DFT-r2SCAN predicts that monoclinic Li₅BiF₈ [#12] (remark: doubtful) has a reciprocal of the direction-averaged inverse hole effective mass of 2.742 m_e.
r2SCAN+SOC predicts that KICl2 [P63/mmc] has a reciprocal of the direction-averaged inverse hole effective mass of 1.811 m_e.
r2SCAN+SOC gives HgZnSe2 [Pmc21] a reciprocal of the direction-averaged inverse hole effective mass of 0.109 m_e.
rVV10 predicts that orthorhombic C₂N₂Se [#61] (on the lattice of C2N2S) has a reciprocal of the direction-averaged inverse hole effective mass of 1.734 m_e.
AM05 predicts that C6H3Cl2NO2 [P21/m] (at 4 GPa) has a reciprocal of the direction-averaged inverse hole effective mass of 3.401 m_e.
DFT-PBEsol predicts that tetragonal CsCd₄P₂As [#123] has a reciprocal of the direction-averaged inverse hole effective mass of 0.167 m_e, a VRH shear modulus G of 16.89 GPa, a Young's modulus (Voigt–Reuss–Hill average) of 43.04 GPa, a C11 of 80.73 GPa and a C12 of 16.02 GPa.
DFT-PBEsol gives ScInN2 [Amm2] a reciprocal of the direction-averaged inverse hole effective mass of 0.658 m_e, a VRH shear modulus G of 119.8 GPa, a Young's modulus (Voigt–Reuss–Hill average) of 298.0 GPa, a Voigt-Reuss-Hill Poisson ratio ν_VRH of 0.244 and an isotropic aggregate V_P of 7.344 km/s.
optB88-vdW predicts that tetragonal ordered In₀.₄Ga₀.₂Al₀.₄N [#119] (remark: doubtful) has a reciprocal of the direction-averaged inverse hole effective mass of 0.373 m_e.
MN15-L gives tetragonal Rb₂CaCdAs₂ [#115] a reciprocal of the direction-averaged inverse hole effective mass of 0.774 m_e.
BLYP predicts that Au2SiSe3 [Cmc21] has a reciprocal of the direction-averaged inverse hole effective mass of 0.809 m_e.
DFT-r2SCAN gives monoclinic MgGeS₃ [#15] a reciprocal of the direction-averaged inverse hole effective mass of 1.149 m_e.
TASK gives tetragonal LiHg₂InSe₂S₂ [#81] (2 + 2 superlattice) a reciprocal of the direction-averaged inverse hole effective mass of 0.460 m_e.
SCAN gives cubic ordered Cd₀.₇₅Zn₀.₂₅Te [#215] a reciprocal of the direction-averaged inverse hole effective mass of 0.194 m_e.
DFT (LDA) predicts that orthorhombic MgSnPAs [#24] has a reciprocal of the direction-averaged inverse hole effective mass of 0.197 m_e.
DFT-PBEsol predicts that cubic Sr₂MoCdO₆ [#225] (remark: doubtful) has a reciprocal of the direction-averaged inverse hole effective mass of 0.619 m_e.
OFR2 gives tetragonal ordered HfSi₀.₅Ge₀.₅O₄ [#119] a reciprocal of the direction-averaged inverse hole effective mass of 2.717 m_e and an energy of mixing ΔE_mix (reference states: HfSiO₄ and HfGeO₄, both in space group I41/amd) of 6.407 meV per atom.
LAK predicts that rhombohedral Be₂Cd₃Se₅ [#160] has a reciprocal of the direction-averaged inverse hole effective mass of 0.418 m_e.
TASK gives monoclinic ordered Sn₀.₅Si₀.₅O₂ [#13] (remark: doubtful) a reciprocal of the direction-averaged inverse hole effective mass of 2.177 m_e.
DFT-PBEsol gives CuSc4AlTe8 [P-42m] a reciprocal of the direction-averaged inverse hole effective mass of 0.871 m_e.
mBJ predicts that orthorhombic KCa₂BiO₅ [#71] (remark: doubtful) has a reciprocal of the direction-averaged inverse hole effective mass of 2.977 m_e.
rev-vdW-DF2 gives monoclinic SnWMoS₆ [#8] (remark: doubtful: the gap is so narrow that the bands may be inverted) a reciprocal of the direction-averaged inverse hole effective mass of 2.593 m_e.
rSCAN predicts that hexagonal ordered In₁.₅Al₀.₅O₃ [#187] (remark: doubtful) has a reciprocal of the direction-averaged inverse hole effective mass of 4.858 m_e.
DFT-r2SCAN predicts that tetragonal Fr₅CuO₂Te [#123] (remark: doubtful) has a reciprocal of the direction-averaged inverse hole effective mass of 2.275 m_e.
DFT-r2SCAN predicts that trigonal BaZnBiH [#156] has a reciprocal of the direction-averaged inverse hole effective mass of 0.102 m_e.